Computed values

formula & space group & system & method & remark & (4+/3+) defect level above the top of the valence band [eV] & (4+/3+) defect level below the bottom of the conduction band [eV] \\
\hline
Ca2Ti3O8 & C2/m & interstitial Ti & r²SCAN with HSE06 band edges & further charges may be stable & 3.43 & 0.99 \\